First-principles data

Crystal	Space group	Functional	Result
GaNbO4 (gallium orthoniobate)	C2/m, #12	r2SCAN+rVV10	conventional cell volume (24 atoms) 296.8 Å³; volume per atom 12.37 Å³
Mg2Zn3Al	R-3m, #166	N12	conventional cell volume (hexagonal axes) 301.1 Å³; number of formula units Z 3
L12 AuAg3	Pm-3m, #221	EAM (force field)	conventional cell volume (Z = 1) 67.25 Å³
Na5LiSbAs	R3m, #160	r²SCAN	conventional cell volume (hexagonal axes) 620.3 Å³; number of atoms in the cell 24
BaIn2SnBr6	R3, #146	r2SCAN+rVV10	conventional cell volume (hexagonal axes) 1040 Å³; number of atoms in the cell 30
YZrAl2	Pmmm, #47	r²SCAN	conventional cell volume (4 atoms) 84.92 Å³
Li2WO4 (dilithium tungstate)	R-3, #148	revPBE+D3	conventional cell volume (hexagonal axes) 1716 Å³; number of formula units Z 18
InGaPAs	R3m, #160	PBE	conventional cell volume (hexagonal axes, 12 atoms) 301.1 Å³
Ca2TiSnO6	P4/mmm, #123	PBEsol	conventional cell volume 122.2 Å³; number of atoms in the cell 10
Sn4As3	R-3m, #166	PBEsol	conventional cell volume (hexagonal axes, Z = 3) 517.9 Å³
SrCoAl6	P4/mmm, #123	HSE06	conventional cell volume (8 atoms) 150.4 Å³
Cs4AuSb	C2/c	r²SCAN	conventional cell volume 1204 Å³; number of atoms in the cell 24
rocksalt carborundum	Fm-3m, #225	PBEsol	conventional cell volume 65.79 Å³; number of formula units Z 4
Ag2HgSiSTe3	Cm, #8	r²SCAN	conventional cell volume 470.2 Å³; number of formula units Z 2
Sr2NbO3N	Immm, #71	HSE06	conventional cell volume (Z = 2) 204.1 Å³
PdPt2Al3	P4/mmm	PBEsol	conventional cell volume 85.49 Å³; number of formula units Z 1
HgGa4P4S	R3m, #160	r²SCAN	conventional cell volume (hexagonal axes, 30 atoms) 634.5 Å³
Li2HgSnSeTe3	Cm	PBEsol	conventional cell volume 482.8 Å³; number of formula units Z 2; volume per atom 30.17 Å³
In4GaP5	I-4, #82	PET-MAD-S 1.6 (machine-learned potential)	conventional cell volume 490.4 Å³; number of formula units Z 2
Ga2NAs	R3m, #160	CHGNet 0.3.0 (machine-learned potential)	conventional cell volume (hexagonal axes) 208.3 Å³; number of atoms in the cell 12
Au6CdBi	Pmm2, #25	MS-PBEl	conventional cell volume (8 atoms) 151.3 Å³
Bi3SbSe8	P1, #1	HSE06+D3	conventional cell volume (Z = 1) 351.8 Å³
Cu6SnMoS8	F-43m, #216	PBEsol	conventional cell volume (64 atoms) 1228 Å³
Na2Au	I4/mcm	PBEsol	conventional cell volume 294.7 Å³; number of atoms in the cell 12; volume per atom 24.55 Å³